Computed values

| Formula | Symmetry | System | Functional | Remark | Result |
|---|---|---|---|---|---|
| CsNdCuTe3 | R3m | - | optB86b-vdW | - | cell volume per atom 35 A^3/atom |
| VMo14Cr | P4/mmm | - | r²SCAN | - | PDOS(E_F) of vanadium 3d orbitals per eV per atom of V 0.61; PDOS(E_F) of molybdenum 4d orbitals per eV per atom of Mo 0.38; PDOS(E_F) of chromium 3d orbitals per eV per atom of Cr 0.72 |
| CuNb2O6 | P-1 | - | r2SCAN+U | - | Cu 3d orbital occupancy per atom 9.2; mean energy of the filled copper 3d states measured from the valence band edge -3.11 eV; Nb 4d orbital occupancy per atom 2.5; mean energy of the filled niobium 4d states measured from the valence band edge -3.76 eV; O 2p orbital occupancy per atom 4.9; mean energy of the filled oxygen 2p states measured from the valence band edge -2.58 eV |
| CoSnF6 | R-3 | - | r2SCAN+U | - | specific heat at constant volume at 298 K 0.570 kJ/(kg K) |
| Bi6O27Ru8Zn2(110) slab | C2 | - | r²SCAN | - | surface formation energy 1.0 J/m² |
| LaLuTe3 | Pnma | - | r2SCAN+rVV10 | - | cell volume per atom 33 A^3/atom |
| Be5Hf | P6/mmm | - | r²SCAN | - | Fermi-level density of states g(E_F) in the presence of SOC 0.25 per eV per atom; atomisation energy per atom including spin-orbit effects 4.42 eV/atom |
| amorphous Zn0.61Sn0.32Al0.07O1.355 | - | - | r2SCAN+rVV10 | a learned potential made the glass | mass density ρ_m 5.91 g/cm3 |
| CuZnSnO4 | Imma | - | HSE | - | theoretical smallest direct gap 2.95 eV; theoretical band gap including spin-orbit coupling 2.95 eV |
| In4PdPt3 | Im-3m | - | r²SCAN | - | bulk modulus K 154 GPa |
| HS2Ta | R3m | freestanding sheet, 2L | rev-vdW-DF2 | - | energy of cleavage 0.4 J/m² |
| CdMg2O4Zn | C2/m | - | GGA-PBEsol | - | polycrystalline shear modulus in the Voigt-Reuss-Hill approximation 74.38 GPa; isotropic Young's modulus in the Voigt–Reuss–Hill (VRH) scheme 192.9 GPa; median optical transition energy 8.165 eV; ν (Hill average) 0.297; polycrystalline longitudinal sound velocity 6.668 km/s |
| La3Pd4 | R-3 | - | r²SCAN | - | stiffness matrix element C11 92.6 GPa; stiffness matrix element C12 65.6 GPa; stiffness matrix element C13 68.3 GPa; stiffness matrix element C33 108 GPa; stiffness matrix element C44 20.9 GPa; stiffness matrix element C14 1.2 GPa |
| Zr4NiCu | P4/mcc | neutral Cu-on-Zr antisite, 24-atom cell | r²SCAN | - | DOS within ~0.4 eV of E_F 1.052 states/eV per atom |
| NdPdSn | P-62m | - | r²SCAN | - | wavelength of the dip in reflectivity 510 nm; reflectivity at the dip 45 % |
| BiCr2O8Sb | Cmmm | - | r2SCAN+U | - | theoretical band gap E_g 0.8 eV |
| Cu2PdPt | Cmmm | - | r²SCAN | - | shear modulus 56.0 GPa; elastic modulus 153 GPa; Poisson's ratio 0.37; crystallographic density D_x 13.3 g/cm3; bulk modulus 194 GPa; elastic anisotropy (universal index) 2.7 |
| ordered Cs0.8K0.2Au(110) slab | P4/mmm | 5.9-Å-thick slab | PET-MAD-S 1.6+D3(BJ) (machine-learned potential) | - | surface formation energy 0.3 J/m² |
| SSeSi | P2221 | - | r2SCAN+D3(BJ) | - | E − E(Pmm2 ordering) -13.95 meV/atom |
| benitoite-type Ge3O9TaTl | - | - | r²SCAN | signs depend on the cell's orientation | second-order non-linear optical coefficient d22 0.31 pm/V |
| Fe2(S2)(SO4)2·22H2O | P-1 | - | r2SCAN+rVV10 | - | crystallographic density D_x 1.75 g/cm3; cohesive energy of the solid 3.73 eV/atom |
| Ba2GaSe4 | P21/c | - | r2SCAN+rVV10 | - | shear modulus 16.7 GPa; elastic modulus 43.2 GPa; Poisson's ratio 0.30; crystallographic density D_x 5.16 g/cm3; bulk modulus 35.3 GPa; elastic anisotropy (universal index) 0.79 |
| LaCoRhSi2 | I-4m2 | - | r²SCAN | - | shear modulus 68.4 GPa; elastic modulus 172 GPa; Poisson's ratio 0.26; crystallographic density D_x 6.94 g/cm3; bulk modulus 116 GPa; elastic anisotropy (universal index) 0.58 |
| Ca3ZnGe5O14 | P321 | electrons | HSE06+SOC | - | thermoelectric power at 600 K and a carrier density of 1e+18 cm⁻³ -462 μV K⁻¹; thermoelectric power at 600 K and a carrier density of 1e+19 cm⁻³ -268 μV K⁻¹; thermoelectric power at 600 K and a carrier density of 1e+20 cm⁻³ -103 μV K⁻¹ |
| Ga2MgPtSr | Imm2 | - | r²SCAN | - | Mg quadrupolar coupling magnitude 4.86 MHz; highest pure quadrupole resonance frequency of magnesium 1.41 MHz |
| Br8Fe2Fr | C2/m | - | r2SCAN+U+rVV10 | - | Fe 3d orbital occupancy per atom 5.9; barycentre of the filled part of the Fe 3d band referenced to the Fermi energy -5.46 eV; Br 4p orbital occupancy per atom 5.4; barycentre of the filled part of the Br 4p band referenced to the Fermi energy -1.47 eV |
| InAlSb2 | R3m | Sb on In's site | DD-RSH-CAM | - | double donor level (+1/+2) above E_v 0.45 eV; double donor level (+1/+2) below E_c 0.77 eV |
| cubic perovskite BaO3Ru | - | at a pressure of 12 GPa | r2SCAN+rVV10 | - | DOS within ~0.2 eV of E_F 0.251 states/eV per atom; spin polarisation in the vicinity of the Fermi level -46.39 %; maximum atom-resolved spin moment 1.542 μ_B |
| Al3Cu2PtZr3 | P-62m | - | HSE | - | DOS within ~0.2 eV of E_F 0.368 states/eV per atom; polycrystalline shear modulus in the Voigt-Reuss-Hill approximation 80.35 GPa; isotropic Young's modulus in the Voigt–Reuss–Hill (VRH) scheme 202.3 GPa; stiffness matrix element C11 228.5 GPa; stiffness matrix element C12 80.68 GPa; stiffness matrix element C13 106.4 GPa |
| Cl4F2Rb2Th | C2/m | - | HSE | - | theoretical smallest direct gap 6.47 eV; theoretical band gap including spin-orbit coupling 6.32 eV; theoretical lowest direct bandgap including spin-orbit interaction 6.46 eV |
| BaCaSr2Te4 | Cmmm | - | GGA-PBEsol | - | average high-frequency dielectric constant 6.436; orientationally averaged refractive index in the long-wavelength limit 2.537 |
| Co14FeZn | Amm2 | - | r2SCAN+SOC | - | dimensionless magnetic hardness (κ) 0.19; spin magnetisation 1.84 T |